DFT results

With PET-OMAD-S (machine-learned potential), we obtain for Al<sub>2</sub>Ga<sub>2</sub>N<sub>3</sub>Sb (#35) a cell volume of 232.7 Å³ and a number of atoms in the cell of 16.